First-principles data

BaSi4O9 (space group P-6c2) was studied in r²SCAN, where its shear modulus equals 82 GPa and its modulus of elasticity equals 207 GPa.

Hf<sub>4</sub>CN<sub>3</sub> (space group P4/mmm) was studied in r²SCAN, where its shear modulus equals 183 GPa and its modulus of elasticity equals 449 GPa.

Within r2SCAN+rVV10, Rb<sub>2</sub>Te<sub>5</sub> (space group C2/m) is found to have a shear modulus of 9.2 GPa, a modulus of elasticity of 23.6 GPa, a Poisson's ratio (μ) of 0.28, a ρ<sub>calc</sub> of 4.94 g/cm3, an inverse volume compressibility of 17.8 GPa and a universal anisotropy index A^U of 2.0.

Ca<sub>3</sub>Ga<sub>4</sub>Si<sub>2</sub> (space group C2/m) was studied in r²SCAN, where its shear modulus equals 46.6 GPa, its modulus of elasticity equals 111 GPa, its Poisson's ratio (μ) equals 0.19, its ρ<sub>calc</sub> equals 3.83 g/cm3, its inverse volume compressibility equals 55.6 GPa and its universal anisotropy index A^U equals 0.57.

Within r2SCAN+rVV10, YBiTe3 (space group R-3m) is found to have a shear modulus of 16 GPa and a modulus of elasticity of 41 GPa.

Hg<sub>2</sub>ZnIn<sub>6</sub>P<sub>7</sub>S<sub>2</sub> (space group Imm2) was studied in r2SCAN+rVV10, where its shear modulus equals 21 GPa and its modulus of elasticity equals 58 GPa.

Within r²SCAN, WMn3Si4 (space group R3) is found to have a shear modulus of 93 GPa and a modulus of elasticity of 234 GPa.

Within r2SCAN+rVV10, AgMg<sub>2</sub>ScSe<sub>4</sub> (space group Cmmm) is found to have a shear modulus of 35 GPa and a modulus of elasticity of 90 GPa.

Within r²SCAN, YZr (space group Cmcm) is found to have a shear modulus of 35.6 GPa, a modulus of elasticity of 88.9 GPa, a Poisson's ratio (μ) of 0.25, a ρ<sub>calc</sub> of 5.36 g/cm3, an inverse volume compressibility of 58.7 GPa and a universal anisotropy index A^U of 0.23.

Within r²SCAN, Ba<sub>2</sub>Sc<sub>2</sub>O<sub>5</sub> (space group P4/mmm) is found to have a shear modulus of 50.5 GPa, a modulus of elasticity of 132 GPa, a Poisson's ratio (μ) of 0.31, a ρ<sub>calc</sub> of 5.23 g/cm3, an inverse volume compressibility of 114 GPa and a universal anisotropy index A^U of 1.8.

Within r²SCAN, Ni5CuAl2 (space group I4/mmm) is found to have a shear modulus of 94.0 GPa, a modulus of elasticity of 243 GPa, a Poisson's ratio (μ) of 0.29, a ρ<sub>calc</sub> of 7.70 g/cm3, an inverse volume compressibility of 197 GPa and a universal anisotropy index A^U of 1.6.

Within r2SCAN+rVV10, Sr<sub>3</sub>BiN (space group P6<sub>3</sub>/mmc) is found to have a shear modulus of 18.0 GPa, a modulus of elasticity of 46.0 GPa, a Poisson's ratio (μ) of 0.28, a ρ<sub>calc</sub> of 5.55 g/cm3, an inverse volume compressibility of 34.3 GPa and a universal anisotropy index A^U of 3.9.

Y<sub>2</sub>Pd<sub>2</sub>Ga (space group Immm) was studied in r²SCAN, where its shear modulus equals 31.3 GPa, its modulus of elasticity equals 85.3 GPa, its Poisson's ratio (μ) equals 0.36, its ρ<sub>calc</sub> equals 7.40 g/cm3, its inverse volume compressibility equals 102 GPa and its universal anisotropy index A^U equals 1.2.

Within r²SCAN, Zn2NF (space group I-42d) is found to have a shear modulus of 18.0 GPa, a modulus of elasticity of 50.7 GPa, a Poisson's ratio (μ) of 0.41, a ρ<sub>calc</sub> of 5.16 g/cm3, an inverse volume compressibility of 90.9 GPa and a universal anisotropy index A^U of 22.

β′-MoO<sub>3</sub> (space group P2<sub>1</sub>/c) was studied in r2SCAN+U, where its shear modulus equals 41.9 GPa and its modulus of elasticity equals 90 GPa.

InRh<sub>4</sub>Te<sub>8</sub> (space group F-43m) was studied in r2SCAN+rVV10, where its shear modulus equals 10.6 GPa, its modulus of elasticity equals 30.0 GPa, its Poisson's ratio (μ) equals 0.41, its ρ<sub>calc</sub> equals 7.12 g/cm3, its inverse volume compressibility equals 54.7 GPa and its universal anisotropy index A^U equals 0.01.

Within r²SCAN, LuGaO3 (space group P63cm) is found to have a shear modulus of 87 GPa and a modulus of elasticity of 225 GPa.

Within r²SCAN, CuAu<sub>2</sub>Zn (space group P4/mmm) is found to have a shear modulus of 27.1 GPa, a modulus of elasticity of 76.7 GPa, a Poisson's ratio (μ) of 0.41, a ρ<sub>calc</sub> of 14.4 g/cm3, an inverse volume compressibility of 146 GPa and a universal anisotropy index A^U of 5.4.

Sr<sub>8</sub>Al<sub>7</sub> (space group P2<sub>1</sub>3) was studied in r²SCAN, where its shear modulus equals 20 GPa and its modulus of elasticity equals 49 GPa.

NaCa<sub>2</sub>YO<sub>4</sub> (space group I-42m) was studied in r²SCAN, where its shear modulus equals 71 GPa and its modulus of elasticity equals 174 GPa.

ZrIrGa2 (space group Cmcm) was studied in r²SCAN, where its shear modulus equals 64.9 GPa, its modulus of elasticity equals 172 GPa, its Poisson's ratio (μ) equals 0.32, its ρ<sub>calc</sub> equals 10.6 g/cm3, its inverse volume compressibility equals 159 GPa and its universal anisotropy index A^U equals 0.95.

CaAl<sub>12</sub>Si<sub>4</sub>O<sub>27</sub> (space group P-3) was studied in r²SCAN, where its shear modulus equals 141 GPa, its modulus of elasticity equals 351 GPa, its Poisson's ratio (μ) equals 0.24, its ρ<sub>calc</sub> equals 3.87 g/cm3, its inverse volume compressibility equals 225 GPa and its universal anisotropy index A^U equals 0.01.

BiTa3O9 (space group P21/m) was studied in r2SCAN+rVV10, where its shear modulus equals 85 GPa and its modulus of elasticity equals 211 GPa.

Rh<sub>2</sub>PdInB (space group P4/mmm) was studied in r²SCAN, where its shear modulus equals 79.1 GPa, its modulus of elasticity equals 209 GPa, its Poisson's ratio (μ) equals 0.32, its ρ<sub>calc</sub> equals 10.3 g/cm3, its inverse volume compressibility equals 197 GPa and its universal anisotropy index A^U equals 0.74.